Calculated properties

orthorhombic nickel germanide by MACE-MPA-0 (machine-learned potential) => unit cell volume (Z = 4) 109.7 Å³, volume per atom 13.72 Å³
antigorite (Mg$_{48}$Si$_{34}$O$_{85}$(OH)$_{62}$) by r²SCAN => unit cell volume 2913 Å³, number of atoms in the cell 291
Na$_{11}$Hg$_2$Cd$_2$ in P$\bar{3}$m1 by r²SCAN => unit cell volume 420.3 Å³, number of atoms in the cell 15
CoSnO2 in P63/mmc by HSE06 => unit cell volume (Z = 2) 97.15 Å³
Lu27In7ZrN35 in P3 by r²SCAN => unit cell volume (70 atoms) 964.6 Å³
Pt3AgIn2 in P4/mmm by PET-MAD-S 1.6 (machine-learned potential) => unit cell volume (Z = 1) 102.9 Å³
AlBNP in P3m1 by PET-MAD-S 1.6 (machine-learned potential) => unit cell volume 137.4 Å³, number of atoms in the cell 12
HfTiBr$_5$I in Cm by rVV10 (remark: doubtful) => unit cell volume 494.9 Å³, number of formula units Z 2
Ga$_2$Te$_5$ (digallium pentatelluride) in I4/m by AM05 => unit cell volume (14 atoms) 428.3 Å³
NpCr$_2$Ge$_2$ in I4/mmm by PBEsol => unit cell volume (Z = 2) 164.9 Å³
ordered AlSBr$_{0.5}$I$_{0.5}$ in Pmm2 by r2SCAN+D3(BJ) => unit cell volume (6 atoms) 145.5 Å³, volume per atom 24.25 Å³
Li$_8$In in I4/mmm by PBEsol => unit cell volume 341.4 Å³, number of atoms in the cell 18
InGa$_2$AlO$_6$ in C2 by r²SCAN => unit cell volume 443.2 Å³, number of formula units Z 4
Ca$_4$Pb$_3$Sn in P4/mmm by PBEsol => unit cell volume 225.2 Å³, number of atoms in the cell 8
TaWC$_2$ in P4/mmm by PBE => unit cell volume 43.34 Å³, number of atoms in the cell 4
PdIn$_2$ in Fm$\bar{3}$m by PET-OMAD-S (machine-learned potential) => unit cell volume (Z = 4) 257.2 Å³
B$_6$O (boron suboxide) in R$\bar{3}$m by r²SCAN => unit cell volume (hexagonal axes, 42 atoms) 307.5 Å³, volume per atom 7.320 Å³
KUO3 in Pm-3m by r2SCAN+U => unit cell volume (5 atoms) 79.95 Å³
Ag$_2$Te$_4$O$_{11}$ in Pmmn by r²SCAN => unit cell volume 486.5 Å³, number of atoms in the cell 34
Hf$_3$TaAl$_2$C$_2$ in P3m1 by PBEsol => unit cell volume 125.0 Å³, number of atoms in the cell 8
Mg$_2$Cu$_5$O$_7$ in Imm2 by PET-OMat-S (machine-learned potential) (remark: doubtful: it relaxed to a cell whose proportions differ from the given one's by over 8%) => unit cell volume (28 atoms) 330.2 Å³
ScZrRh$_6$ in P4/mmm by PET-OMat-S (machine-learned potential) => unit cell volume 122.1 Å³, number of atoms in the cell 8, volume per atom 15.27 Å³
Na$_2$TiCl$_6$ (sodium hexachlorotitanate) in P$\bar{3}$1c by r2SCAN+U => unit cell volume (Z = 2) 449.3 Å³, volume per atom 24.96 Å³
Ti$_5$GeSi$_2$ in Cmcm by PBE => unit cell volume (Z = 4) 503.7 Å³, volume per atom 15.74 Å³